Q: What does r²SCAN+SOC give for hole carriers in Ba₂SiN₂ (Cmce, no. 64) (remark: The undoped crystal's own electrons and holes change the coefficient by 10 μV/K or more up to 10²⁰ per cm³ at 300 K, up to 10²⁰ at 600 K and up to 10²¹ at 900 K, and the second set's often at heavier doping and lower temperature too. Those values, of which some even have their sign reversed, hang on the overlap, and on giving electrons and holes the same relaxation time. r2SCAN can close a real gap)?
A: The thermopower at 300 K for a doping level of 1e+18 cm⁻³ is 3 μV K⁻¹, the thermopower at 300 K for a doping level of 1e+19 cm⁻³ is 12 μV K⁻¹, the thermopower at 300 K for a doping level of 1e+20 cm⁻³ is 72 μV K⁻¹ and the thermopower at 300 K for a doping level of 1e+21 cm⁻³ is 11 μV K⁻¹.